DFT results

orthorhombic barium lanthanum oxide (BaLa2O4) in Pnma was studied in r²SCAN, where its energy above the convex hull equals 0.0 meV atom⁻¹, its cohesive energy equals 6.47 eV per atom and its theoretical density equals 6.34 g/cm^3.

Within r2SCAN+rVV10, the (010) surface of triclinic cesium tin selenide (CsSnSe3) in P-1 is found to have a surface ionization potential (IP) of 4.72 eV.

Within r2SCAN+rVV10, monoclinic Bi3Y6SbSe2 in C2/m is found to have a Vzz(Sb) of -3.12 ×10²¹ V/m², a ηQ(Sb) of 0.16, a Sb quadrupolar coupling constant CQ (absolute value) of 41.0 MHz, a maximum antimony nuclear quadrupole resonance (NQR) frequency of 12.2 MHz, a Vzz(Se) of -2.13 ×10²¹ V/m² and a ηQ(Se) of 0.11.

monoclinic Cr4Cu2CaBa4F28 in C2 was studied in r2SCAN+U, where its bulk modulus divided by modulus of rigidity equals 2.47, its vl equals 4.10 km s⁻¹, its transverse acoustic velocity equals 2.10 km s⁻¹, its vm equals 2.35 km s⁻¹, its Debye temperature equals 292 K and its minimum lattice thermal conductivity equals 0.80 W/mK.

Within r2SCAN+rVV10, orthorhombic NbO2I in Pnma is found to have a vibrational Helmholtz energy A_vib at 50 K of 56 meV atom⁻¹, a vibrational Helmholtz energy A_vib at 100 K of 53 meV atom⁻¹, a vibrational Helmholtz energy A_vib at 200 K of 39 meV atom⁻¹, a vibrational Helmholtz energy A_vib at 298 K of 16 meV atom⁻¹, a vibrational Helmholtz energy A_vib at 600 K of -91 meV atom⁻¹ and a vibrational Helmholtz energy A_vib at 1000 K of -289 meV atom⁻¹.

Within r2SCAN+rVV10, tetragonal rubidium vanadium sulfide (Rb4VS4) in P42/nmc is found to have a Vzz(Rb) of 2.77 ×10²¹ V/m², a ηQ(Rb) of 0.31, a Rb quadrupolar coupling constant CQ (absolute value) of 8.94 MHz, a maximum rubidium nuclear quadrupole resonance (NQR) frequency of 4.54 MHz, a Vzz(V) of -6.39 ×10²¹ V/m² and a ηQ(V) of 0.00.

Sr2RhPd3Sb4 in P-4m2 was studied in r²SCAN, where its unscreened intraband plasma energy equals 4.05 eV, its lowest bare plasma energy over all polarisations equals 1.57 eV, its lowest bulk plasmon energy equals 13.47 eV, its LSPR quality factor −ε′/ε″ (λ = 633 nm) equals 0.57, its solar absorptance αs (opaque) equals 41 % and its visible light transmittance of a 10 nm film equals 51 %.

tetragonal intermetallic Nb5WCo4 in P4/mmm (+0.75% uniaxial strain along [001]) was studied in PET-OMat-S (machine-learned potential) (remark: doubtful: it relaxed to a cell whose proportions differ from the given one's by over 8%), where its average volume per atom equals 15.3 Å³ per atom.

Within r2SCAN+rVV10, a cubic boron nitride (110)/tetragonal strontium molybdate (112) stack is found to have an ideal work of separation (W_sep) of 0.88 J m⁻², a minimum distance across the interface d_min of 1.48 Å and an interface dipole of 1.50 eV.

cubic intermetallic VCu3 in Fm-3m was studied in WC, where its electronic DOS in a window of about ±0.2 eV centered on the Fermi energy equals 0.559 states/eV per atom and its Fermi-surface average of vF equals 2.766 10⁵ m/s.

orthorhombic ordered SrSe0.25Te0.75 in Cmmm was studied in TASK, where its mh* (harmonic average over directions) equals 0.476 mₑ.

triclinic C22H12N6NiS4 in P-1 was studied in HSE06, where its calculated smallest direct gap equals 0.44 eV.

orthorhombic indium vanadium oxide (In2VO5) in Pna21 (at 600 K) was studied in r2SCAN+U, where its lattice contribution to the thermal conductivity along a within one grain of size 100 nm equals 2.3 W/mK, its phonon thermal conductivity in the b direction inside one 100 nm grain equals 2.0 W/mK and its intragrain lattice thermal conductivity along c for a grain size of 100 nm equals 2.8 W/mK.

The point defect V(O) in triclinic Pr5Si2O17Se3F in P-1 (site 2i at 0.35 0.69 0.32, in the growth that favours it most) was studied in r2SCAN with HSE06 band edges (remark: further charges may be stable), where its defect formation enthalpy with the Fermi energy at midgap equals 2.78 eV.

LiEu3SiO4Cl3 in Pmna was studied in r²SCAN, where its energy above the convex hull equals 1 meV atom⁻¹, its cohesive energy equals 5.27 eV per atom and its theoretical density equals 4.95 g/cm^3.

Within r²SCAN, monoclinic intermetallic Cu2Ag3Au8 in P2/m is found to have a real part of the dielectric constant at a wavelength of 633 nm of -12 and an imaginary part of the dielectric function at 633 nm of 5.7.

Within r²SCAN, monoclinic intermetallic Sr2Ni3Zn2 in C2/m is found to have an average Bader volume per Sr atom of 20.7 Å^3, an average Bader volume per Ni atom of 20.4 Å^3 and an average Bader volume per Zn atom of 21.4 Å^3.

Within r2SCAN+rVV10, I4/mcm Ta2Si(101) on P4/mbm V3B2(110) is found to have an ideal work of separation (W_sep) of 5.26 J m⁻², a minimum distance across the interface d_min of 2.10 Å and a Φ(film) − Φ(substrate) of -1.29 eV.

Within r2SCAN+U, wolframite-type MnMoO4 in P2/c (at 300 K) is found to have a frequency at which the normalised accumulated lattice thermal conductivity reaches 50% of 81 cm-1 and a frequency at which the normalised accumulated lattice thermal conductivity reaches 90% of 264 cm-1.

Within r²SCAN, Ca3NiGa2 in Pnma is found to have a Vzz(Ni) of 2.01 ×10²¹ V/m², a ηQ(Ni) of 0.02, a Ni quadrupolar coupling constant CQ (absolute value) of 7.86 MHz and a maximum nickel nuclear quadrupole resonance (NQR) frequency of 3.93 MHz.

Within r2SCAN with HSE06 band edges, the point defect F(S) in zinc-blende CdS in F-43m (in the growth that favours it most) (remark: further charges may be stable) is found to have an E_f(q = +1, EF = E_VBM) of -0.67 eV and an E_f(q = 0, EF = E_VBM) of 1.41 eV.

Within r2SCAN with HSE06's shift, a-AsSe (atomic ratio As:Se = 43:57) (remark: a learned potential made the glass; this method failed a lab check: Tauc gap, between like materials) is found to have a calculated optical band gap Eg from the Tauc plot of 1.544 eV.

Within HSEsol, the (001) surface of tetragonal niobium nickel germanide (NbNiGe) in I4/mmm (12.9 Å film) is found to have a work function φ of 3.30 eV.

Within r²SCAN, trigonal SnAlSbO6 in P-31c is found to have an energy above the convex hull of 42 meV atom⁻¹, a cohesive energy of 5.06 eV per atom, a theoretical density of 6.30 g/cm^3 and a formation energy with SOC of -2.117 eV per atom.